| crystal | space group | method | result |
|---|---|---|---|
| NaS2Tb | R-3m | PBE0-1/3 | volume of the unit cell (hexagonal axes, Z = 3) 274.5 Å³ |
| ScAl6N7 | P63 | r²SCAN | volume of the unit cell 304.9 Å³; number of formula units Z 2; volume per atom 10.89 Å³ |
| Cu2HgS4Sn | I-42m | MACE-MPA-0 (machine-learned potential) | volume of the unit cell (16 atoms) 351.4 Å³ |
| 15R-silicon carbide | - | r²SCAN+D3(BJ) | volume of the unit cell (hexagonal axes) 307.0 Å³; number of atoms in the cell 30 |
| LiRuSiTa | F-43m | MS2 | volume of the unit cell 215.7 Å³; number of atoms in the cell 16 |
| tetragonal thallium indium diselenide | - | HSEsol | volume of the unit cell (Z = 4) 437.3 Å³; volume per atom 27.33 Å³ |
| Hf4LiNaS12Sc2 | C2/m | r²SCANh | volume of the unit cell 911.2 Å³; number of formula units Z 2 |
| AuCd-type IrMo | - | GGA-PBEsol | volume of the unit cell 58.16 Å³; number of atoms in the cell 4 |